crystal, space group, system, functional, remark, result
NiGaCr4Se8, F-43m, at 300 K, r²SCAN, -, 50% thermal conductivity accumulation frequency 48 1/cm; 90% thermal conductivity accumulation frequency 110 1/cm
HgTe₄Zn₃, Pmn2₁, "Zn vacancy (V_Zn), crystallographic site 2a located at 0, 0.83, 0.5", HSE06, further charges may be stable, (0/2-) charge transition level above the VBM 0.49 eV; (0/2-) charge transition level below the CBM 1.16 eV
Hf3Co4P4, Immm, -, r²SCAN, -, Drude plasma energy ħΩ_p 1.76 eV; Fermi velocity v_F (rms) 2.62 ×10⁵ m/s; resistivity–mean free path product (ρλ) 46.5 ×10⁻¹⁶ Ω m²; smallest principal plasma frequency 1.23 eV; Drude plasma energy (maximum over directions) 2.13 eV; resistivity–mean free path product along the best axis 32.7 ×10⁻¹⁶ Ω m²
Hf₂Mg₃Ni₂, Cmmm, -, r²SCAN, -, density of states at the Fermi level 0.41 per eV per atom